compound & method & remark & result \\
\hline
stack of two TiTe5 monolayers & r2SCAN+rVV10 & this method failed a lab check: work of separation & work of separation 0.269 J/m² \\
P4/nmm CuMnAs(001) on Pnma IrGe(001) & r2SCAN+rVV10 & - & work of separation 3.10 J/m²; shortest distance across 2.35 Å; contact potential -0.235 eV \\
TaN-terminated Ta2N(−12−11)/Tl(0001) interface & r2SCAN+rVV10 & - & work of separation 1.72 J/m²; work of adhesion (at most twice the metal's surface energy) 0.94 J/m²; contact angle 0 degrees; spacing 2.46 Å \\
tetragonal TaMoN(001) deposited on cubic Cu3Au(100) & r2SCAN+rVV10 & - & work of separation 2.08 J/m²; shortest distance across 2.13 Å; contact potential -1.83 eV \\
P63/mmc MoS2(0001) on Immm RbO(011), fit 2 & r2SCAN+rVV10 & - & work of separation 0.379 J/m²; shortest distance across 3.30 Å; interface dipole 2.78 eV \\
orthorhombic Cu3Sn(100) deposited on cubic Ra(110) & r2SCAN+rVV10 & - & work of separation 1.39 J/m²; shortest distance across 3.18 Å; contact potential 2.32 eV \\
tetragonal MgAs4(100) deposited on hexagonal WS2(0001) & r2SCAN+rVV10 & - & work of separation 0.242 J/m²; shortest distance across 2.62 Å; interface dipole 0.0390 eV \\
tetragonal TaBO4(100) deposited on tetragonal ZnGeAs2(101) & r2SCAN+rVV10 & - & work of separation 0.75 J/m²; shortest distance across 2.02 Å; interface dipole -0.43 eV \\